Compound	Space group	Functional	Density of states at the Fermi energy including spin-orbit interaction [per eV per atom]
Ca5MgAu6	Immm, No. 71	r²SCAN	0.55
Ba4AmRu3O12	C2/m, No. 12	r²SCAN	0.26
Hf2Nb3Ge4	P21/c	r²SCAN	0.35
Zr3Sb	I-4, No. 82	r²SCAN	0.60